tetragonal La₂Sb₂O₄I₃Br (space group I4mm); MACE-MPA-0+D3(BJ) (machine-learned potential); cell volume 577.2 Å³; number of formula units Z 2
monoclinic lead(II) chloride (space group P2₁/m); DFT (r2SCAN); unit cell volume 178.8 Å³; number of formula units Z 2
tetragonal In₄AlP₃Bi₂ (space group I4̄m2); DFT (r2SCAN); volume of the conventional unit cell 584.3 Å³; number of formula units Z 2
monoclinic Ag₂SiS₃ (space group Cc); DFT (r2SCAN); volume of the unit cell (Z = 4) 508.4 Å³